Computed values

r²SCAN run on FeIr4CuGa2 [P4/mmm] (remark: metallic, and in good metals electrons carry most of the heat) finished: bulk/shear modulus ratio = 2.54, longitudinal sound velocity = 4.95 km s⁻¹, transverse sound velocity = 2.52 km s⁻¹, average speed of sound = 2.82 km s⁻¹, Debye temperature θD = 353 K, κ_min = 0.98 W m⁻¹ K⁻¹
r²SCAN run on LiGaS2 [Pna21] finished: bulk/shear modulus ratio = 1.95, longitudinal sound velocity = 5.23 km s⁻¹, transverse sound velocity = 2.88 km s⁻¹, average speed of sound = 3.21 km s⁻¹, Debye temperature θD = 352 K, κ_min = 0.83 W m⁻¹ K⁻¹
r²SCAN run on Ca3Rh8In [R3m] (remark: metallic, and in good metals electrons carry most of the heat) finished: bulk/shear modulus ratio = 2.83, longitudinal sound velocity = 5.06 km s⁻¹, transverse sound velocity = 2.48 km s⁻¹, average speed of sound = 2.78 km s⁻¹, Debye temperature θD = 321 K, κ_min = 0.83 W m⁻¹ K⁻¹
r²SCAN run on MoTiCu6Se8 [P-42m] finished: bulk/shear modulus ratio = 1.62, longitudinal sound velocity = 3.59 km s⁻¹, transverse sound velocity = 2.09 km s⁻¹, average speed of sound = 2.32 km s⁻¹, Debye temperature θD = 246 K, κ_min = 0.55 W m⁻¹ K⁻¹
r²SCAN run on HfAl2Sr3O9 [P-3m1] (remark: metallic, and in good metals electrons carry most of the heat) finished: bulk/shear modulus ratio = 1.93, longitudinal sound velocity = 6.83 km s⁻¹, transverse sound velocity = 3.78 km s⁻¹, average speed of sound = 4.21 km s⁻¹, Debye temperature θD = 549 K, κ_min = 1.5 W m⁻¹ K⁻¹
r²SCAN run on CaMnCoSi2 [I-4m2] (remark: metallic, and in good metals electrons carry most of the heat) finished: bulk/shear modulus ratio = 1.25, longitudinal sound velocity = 6.41 km s⁻¹, transverse sound velocity = 3.99 km s⁻¹, average speed of sound = 4.40 km s⁻¹, Debye temperature θD = 522 K, κ_min = 1.3 W m⁻¹ K⁻¹
r2SCAN+rVV10 run on InEu3P3 [Pnma] finished: bulk/shear modulus ratio = 1.74, longitudinal sound velocity = 3.75 km s⁻¹, transverse sound velocity = 2.14 km s⁻¹, average speed of sound = 2.38 km s⁻¹, Debye temperature θD = 241 K, κ_min = 0.52 W m⁻¹ K⁻¹
r²SCAN run on NbTa5 [Cmmm] (remark: metallic, and in good metals electrons carry most of the heat) finished: bulk/shear modulus ratio = 3.24, longitudinal sound velocity = 4.28 km s⁻¹, transverse sound velocity = 2.00 km s⁻¹, average speed of sound = 2.25 km s⁻¹, Debye temperature θD = 256 K, κ_min = 0.67 W m⁻¹ K⁻¹
r²SCAN run on Rh4Sr2GeSb3 [P-4m2] (remark: metallic, and in good metals electrons carry most of the heat) finished: bulk/shear modulus ratio = 3.33, longitudinal sound velocity = 4.15 km s⁻¹, transverse sound velocity = 1.92 km s⁻¹, average speed of sound = 2.17 km s⁻¹, Debye temperature θD = 233 K, κ_min = 0.58 W m⁻¹ K⁻¹
r²SCAN run on Nb4Ba5O15 [P-3m1] finished: bulk/shear modulus ratio = 1.94, longitudinal sound velocity = 5.75 km s⁻¹, transverse sound velocity = 3.18 km s⁻¹, average speed of sound = 3.54 km s⁻¹, Debye temperature θD = 434 K, κ_min = 1.1 W m⁻¹ K⁻¹
r²SCAN run on Co2Fe2V2GeSi [P-4m2] (remark: metallic, and in good metals electrons carry most of the heat) finished: bulk/shear modulus ratio = 2.20, longitudinal sound velocity = 6.83 km s⁻¹, transverse sound velocity = 3.63 km s⁻¹, average speed of sound = 4.06 km s⁻¹, Debye temperature θD = 538 K, κ_min = 1.6 W m⁻¹ K⁻¹
r²SCAN run on AuTiZr2C [P4/mmm] (remark: metallic, and in good metals electrons carry most of the heat) finished: bulk/shear modulus ratio = 1.59, longitudinal sound velocity = 5.95 km s⁻¹, transverse sound velocity = 3.48 km s⁻¹, average speed of sound = 3.86 km s⁻¹, Debye temperature θD = 446 K, κ_min = 1.1 W m⁻¹ K⁻¹
r²SCAN run on PbCsBO3 [P213] finished: bulk/shear modulus ratio = 6.16, longitudinal sound velocity = 2.02 km s⁻¹, transverse sound velocity = 0.74 km s⁻¹, average speed of sound = 0.84 km s⁻¹, Debye temperature θD = 90 K, κ_min = 0.25 W m⁻¹ K⁻¹
r²SCAN run on Sn3Pd2RuMg3 [P-62m] (remark: metallic, and in good metals electrons carry most of the heat) finished: bulk/shear modulus ratio = 2.76, longitudinal sound velocity = 4.46 km s⁻¹, transverse sound velocity = 2.20 km s⁻¹, average speed of sound = 2.47 km s⁻¹, Debye temperature θD = 278 K, κ_min = 0.70 W m⁻¹ K⁻¹
r²SCAN run on Y2AgAu2 [P4/mbm] (remark: metallic, and in good metals electrons carry most of the heat) finished: bulk/shear modulus ratio = 3.55, longitudinal sound velocity = 3.50 km s⁻¹, transverse sound velocity = 1.59 km s⁻¹, average speed of sound = 1.79 km s⁻¹, Debye temperature θD = 187 K, κ_min = 0.46 W m⁻¹ K⁻¹
r2SCAN+rVV10 run on C12H12N2O4 [P-1] finished: bulk/shear modulus ratio = 2.16, longitudinal sound velocity = 4.67 km s⁻¹, transverse sound velocity = 2.50 km s⁻¹, average speed of sound = 2.79 km s⁻¹, Debye temperature θD = 400 K, κ_min = 1.2 W m⁻¹ K⁻¹